DFT results

| formula | space group | system | lab value | theory | remark | result |
|---|---|---|---|---|---|---|
| FeIn2AlO6 | R3, No. 146 | - | - | r²SCAN+U shifted to the HSE06 gap | - | refractive index at long wavelengths 2.03; electronic permittivity 4.11; refractive index at 589 nm 2.09; birefringence at long wavelengths 0.064; birefringence at 589 nm 0.069; Abbe number 23 |
| Y4Ni3Rh | Pmm2 | - | - | r²SCAN | - | nearest neighbours (Ni–Ni) 2.45 Å; nearest neighbours (Ni–Rh) 2.61 Å; nearest neighbours (Y–Ni) 2.87 Å; nearest neighbours (Y–Rh) 2.87 Å |
| MgIrGe | Pnma, No. 62 | - | - | r²SCAN | - | permittivity at 633 nm (ε1) 1.1; permittivity at 633 nm (ε2) 21 |
| strontium selenite | P21/c, No. 14 | - | - | r²SCAN+rVV10 | - | electron density of states mass 4.8 m_e; effective density of conduction states at 300 K 2.6e+20 per cm³; distance to the next conduction band 0.00 eV; hole mass 5.0 m_e; hole density of states mass 8.6 m_e; effective density of valence states at 300 K 6.3e+20 per cm³ |
| Sr7Zr(BO3)6 | R-3, No. 148 | - | - | HSE06 | - | electronic permittivity 2.88; refractive index 1.70; birefringence 0.024; reflectance below the gap 0.067; electronic polarisability 39.3 Å³ per formula unit |
| Cd2SiS4 | I-42m, No. 121 | - | - | HSE06 | - | calculated band gap 3.17 eV |
| CsCuUSe3 | Cmcm | - | - | r²SCAN+rVV10 | - | sizes of spin moments (with spin-orbit coupling, U) 1.88 μB; net spin moment (with spin-orbit coupling) 1.90 μB per formula unit |
| LuOs3B2 | P6/mmm | - | - | r²SCAN | - | nearest neighbours (Os–B) 2.19 Å; nearest neighbours (Lu–Lu) 3.01 Å |
| Rb2KZrOF5 | I4mm, No. 107 | - | - | r²SCAN+D3(BJ)-ATM | - | calculated band gap 5.35 eV |
| Zn3Mo2O9 | P21/m, No. 11 | Cl_O, site 2e at 0.58 0.25 0.16 | - | r²SCAN with HSE06 band edges | - | emission width at 300 K (hole capture at charge 0) 0.67 eV |
| LaSeF | P63/mmc | (11-20) surface, 4.2 Å film | - | LDA | - | surface ionization energy 6.20 eV |
| Mn3O5 | P-1, No. 2 | - | - | r²SCAN+U | - | elastic constant (C24) 33.9 GPa; elastic constant (C25) 8.5 GPa; elastic constant (C26) -6.8 GPa; elastic constant (C34) 15.9 GPa; elastic constant (C35) 14.4 GPa; elastic constant (C36) -2.1 GPa |
| cesium strontium bromide | R-3, No. 148 | (11-20) face, 8.1 Å film | - | HSE06 | - | mean distance to the nearest neighbour 3.097 Å; distance between the film's outermost nuclei 6.778 Å; shortest distance between two atoms 2.919 Å |
| ZnGa2O4 | Imma | - | ZnGa2O4 (spinel, Fd-3m): bulk modulus = 233 GPa | r²SCAN | - | gap slope with pressure 29.1 meV/GPa; calculated gap slope with log volume -5.98 eV; calculated least direct gap slope with log volume -5.98 eV; hydrostatic bulk modulus 206 GPa |
| Cu2ZnSnSe3S | P1 | - | - | r²SCAN | - | density 5.42 g/cm³; energy above competing phases 16 meV/atom; cohesive energy 3.38 eV/atom |
| Th2AsTe2 | P-3m1 | - | - | r²SCAN+rVV10 | - | shear modulus 16 GPa; Young's modulus 41 GPa |
| LaScSi | I4/mmm, No. 139 | - | - | r²SCAN | - | vibrational free energy (50 K) 29 meV/atom; vibrational free energy (100 K) 26 meV/atom; vibrational free energy (200 K) 6 meV/atom; vibrational free energy (298 K) -25 meV/atom; vibrational free energy (600 K) -161 meV/atom; vibrational free energy (1000 K) -402 meV/atom |
| ScPd3/Si(001) | - | - | - | r²SCAN with HSE06 band edges | this method failed its lab check | electron barrier 0.56 eV; hole barrier 0.56 eV |
| MgCu4P2 | R-3m, No. 166 | - | - | WC | doubtful: it includes the strain energy of another functional's geometry | energy of formation -0.19 eV/atom |
| Hg3TeCl4 | Pbca, No. 61 | - | - | r²SCAN+rVV10 | - | field gradient Vzz (Te) -18.0 ×10²¹ V/m²; field gradient's asymmetry (Te) 0.53 |
| β-silicon nitride | P63/m, No. 176 | Mg_Si–O_i center | - | HSE06 | the host may rearrange around Mg_Si–O_i(-4); Mg_Si–O_i(-4) may not be converged; Mg_Si–O_i can rearrange into a lower defect | net spin moment (charge -4) 0 μB |
| Np6PuN12 | R-3, No. 148 | - | - | r²SCAN | - | volume 13.7 Å³/atom |
| Mg2RhAg | Fm-3m, No. 225 | - | - | r²SCAN | - | reflectance (450 nm) 44 %; reflectance (550 nm) 58 %; reflectance (633 nm) 67 %; reflectance (650 nm) 68 % |
| Cu2ZnSiTe2Se2 | C2, No. 5 | - | - | r²SCAN | - | net moment 0.00 μB/atom |
| HfZrNi4 | F-43m, No. 216 | - | - | r²SCAN | - | electrons per atom (filled shells, Hf 5d) 3.1; band centre from the Fermi level (filled shells, Hf 5d) -2.80 eV; electrons per atom (filled shells, Zr 4d) 3.2; band centre from the Fermi level (filled shells, Zr 4d) -2.82 eV; electrons per atom (filled shells, Ni 3d) 8.8; band centre from the Fermi level (filled shells, Ni 3d) -2.36 eV |
| monoclinic AlGa3N4(010) [wurtzite (11-20)] on rhombohedral CdCN2(01-12) | - | - | - | r²SCAN+rVV10 | - | work of separation 1.02 J/m²; shortest distance across 1.92 Å; interface dipole 1.45 eV |
| beryllium diphosphide | C2/c, No. 15 | (110) face, 2 P termination above BeP, from the bulk band edges | - | r²SCAN | - | surface ionization energy 5.67 eV |
| Ti4Pt | R-3m, No. 166 | - | - | PBEsol | - | lowest optical phonon at the zone centre (negative if imaginary) 146.9 cm⁻¹ |
| PbFI/SnS2 heterobilayer | - | - | - | r²SCAN+rVV10 with HSE06 band edges | - | electron barrier from the lower sheet into the upper 0.797 eV |
| Li2Cu9NiGa4S16 | I-42m, No. 121 | wavelength: 555, thickness: 200 | - | r²SCAN | - | least plasma energy over polarisations 1.99 eV; ratio of the second-greatest to the greatest of the three principal plasma energies 1; width of the clear window above the lowest plasmon 0.00 eV; reflectance at 555 nm 7 %; plasmonic quality −ε1/ε2 at 555 nm 0.00; lightness L* 36 |
| Ca2Au15Sb2 | R-3m, No. 166 | - | - | r²SCAN | - | states at the Fermi level per eV per atom of its element (Ca 3d) 0.22; states at the Fermi level per eV per atom of its element (Au 5d) 0.082; states at the Fermi level per eV per atom of its element (Sb 5s) 0.059; states at the Fermi level per eV per atom of its element (Sb 5p) 0.52 |
| CuAl3As2Se2 | P-4m2, No. 115 | - | - | HSE06 | - | lattice thermal conductivity along a at 300 K by the Boltzmann equation in HSE06 11.51 W/(m K); lattice thermal conductivity along b at 300 K by the Boltzmann equation in HSE06 11.51 W/(m K); lattice thermal conductivity along c at 300 K by the Boltzmann equation in HSE06 5.21 W/(m K); free path beyond which half of the heat is carried at 300 K by the Boltzmann equation in HSE06 97.7 nm; mean lattice thermal conductivity with one isotope of each element at 300 K by the Boltzmann equation in HSE06 9.53 W/(m K); share of the heat-carrying phonons' scattering that is by four-phonon collisions at 300 K by the Boltzmann equation in HSE06 14.6 % |